VEu2BaO5 (Immm, #71) was studied in r2SCAN+U, where its volume equals 14.5 Å³/atom.
Within r2SCAN+rVV10, CdGa4Sb4S (R3m) is found to have a highest phonon frequency ω_max of 350 cm-1, a frequency of the highest longitudinal optical (LO) mode at the Γ point of 350 cm-1, an arithmetic mean of the phonon frequencies of 152 cm-1, a Debye temp. (from avg. phonon frequency) of 292 K, a largest phonon DOS gap of 68 cm-1 and a ZPE of 28.3 meV atom⁻¹.
I vacancy in HfI4 (C2/c) (site 8f at 0.05 0.37 0.12) was studied in r2SCAN+rVV10 with HSE06 band edges, where its PL band width W(300 K) for hole capture by the 0 state equals 0.42 eV.
AgAuCa2 (P4/mmm, #123) was studied in HSE06, where its volume equals 25.2 Å³/atom.
Within r2SCAN+U shifted to the HSE06 gap, UNaRbBr6 (P-31c, #163) is found to have an ordinary refractive index at 589 nm of 1.72 and a refractive index nc at 589 nm of 1.71.
MoNb2Ba3O9 (P-3m1, #164) (at 300 K) was studied in r2SCAN+U (remark: metallic, and in good metals electrons carry most of the heat; the lattice part leaves out scattering by electrons, so may be too high), where its κL along a equals 8.2 W m⁻¹ K⁻¹, its lattice thermal conductivity along the b axis equals 8.2 W m⁻¹ K⁻¹ and its κL,c equals 8.6 W m⁻¹ K⁻¹.
Within r²SCAN, B3N2As (I-4m2, #119) (at 5 GPa) is found to have a softest optical mode frequency at q = 0 (negative if unstable) of 274.9 cm-1, a κl,avg (300 K) of 124.7 W m⁻¹ K⁻¹, a lattice thermal conductivity perpendicular to the c axis at 300 K of 148.8 W m⁻¹ K⁻¹ and an average κL at 300 K (isotopically pure) of 130.1 W m⁻¹ K⁻¹.
SnTi2ScN (P4/mmm, #123) was studied in r²SCAN, where its net magnetization equals 0.00 Bohr magnetons per atom.
Within r²SCAN, Mo4Bi2BaO16 (C2/c, #15) is found to have a mean atoms-in-molecules (AIM) charge on Ba of 1.74 e, a mean atoms-in-molecules (AIM) charge on Bi of 2.13 e, a mean atoms-in-molecules (AIM) charge on Mo of 2.74 e and a mean atoms-in-molecules (AIM) charge on O of -1.06 e.
Within HSE06, gadolinium oxychloride (P4/nmm, #129) is found to have a Heyd–Scuseria–Ernzerhof (HSE06) bulk modulus B of 76 GPa, a shear modulus calculated with the HSE06 hybrid functional of 36 GPa and an E (HSE06) of 94 GPa.
Within r2SCAN+rVV10 shifted to the HSE06 gap, C4H2ClN3O2 (Pna2_1, #33) is found to have a real part of the refractive index for E ∥ a at 589 nm of 2.04, a real part of the refractive index for E ∥ b at 589 nm of 1.64 and a refractive index nc at 589 nm of 1.93.
Within r²SCAN, TmTa5B12 (Pmmm) is found to have a volume of 9.4 Å³/atom.
Within r2SCAN with HSE06 band edges, a Pr dopant on a Zn site in zinc antimonate (P4_2/mnm, #136) (in the growth that favours it most) (remark: further charges may be stable) is found to have a formation energy in the 0 charge state with the Fermi level at the valence band maximum of 2.51 eV.
Within HSE06, AgReF6 (R-3) is found to have a computed Eg of 1.66 eV.
Within r²SCAN, Si5C (I-4m2, #119) is found to have a volume of 16.5 Å³/atom.
Within r2SCAN+rVV10 shifted to the HSE06 gap, C2H3AgN3O4Re (P-1, #2) is found to have a long-wavelength refractive index of 1.90, a high-frequency dielectric constant of 3.62, a refractive index at 589 nm of 1.95, an optical birefringence (λ → ∞) of 0.118, a 589 nm birefringence of 0.118 and a νd of 29.